First-principles data

r2SCAN meta-GGA run on Zr₃CoS₆ [R3̄] finished: logarithmic volume derivative of the magnetic moment = 0.52, bulk modulus under hydrostatic loading = 66.3 GPa
r²SCAN+rVV10 with HSE06 band edges run on stannite CdCu₂GeTe₄, Cu on the Cd site (CuCd), Δμ at the growth limit of lowest defect ΔH_f finished: formation energy at the VBM for charge state 0 = 0.42 eV, formation energy at the VBM for charge state -1 = 0.45 eV
r²SCAN+U run on Ag3CuF6 [P21/c] finished: calculated VBM–CBM gap = 0.5 eV
r2SCAN meta-GGA run on Pt₆VSb [P4/mmm] finished: electronic density of states N(E_F) with SO coupling = 0.67 per eV per atom